Crystal; Symmetry; Theory; DOS at the Fermi level [per eV per atom]
Hf2Ga3; P4/m; DFT (r2SCAN); 0.45
Y2Sc3Pd2; C2/m; DFT (r2SCAN); 0.92